* Al3O4F [Cc]: r2SCAN specific heat c$_{v}$ at 298 K 0.795 J g⁻¹ K⁻¹
* tetragonal Ag$_{5}$CuF$_{8}$ [I$\bar{4}$, No. 82]: r2SCAN specific heat c$_{v}$ at 298 K 0.426 J g⁻¹ K⁻¹